Simulation summary

According to r²SCAN, LuCuS2 (No. 10) has a density ρ of 6.42 g/cm3, an energy above the convex hull of competing phases of 6 meV atom⁻¹ and an E_coh of 5.07 eV per atom.